| formula | space group | method | unit-cell volume (Z = 1) [Å³] |
|---|---|---|---|
| MnFe2Pd9 | P4/mmm, no. 123 | MACE-MPA-0 (machine-learned potential) | 180.1 |